First-principles data

Mo2CSi (space group Pmm2); WC; DOS near EF (about ±0.2 eV) 0.506 states/eV per atom; average Fermi velocity 3.881 10⁵ m/s
monoclinic InNbS3 (space group P2_1/m); r2SCAN+D3(BJ); DOS near EF (about ±0.2 eV) 0.200 states/eV per atom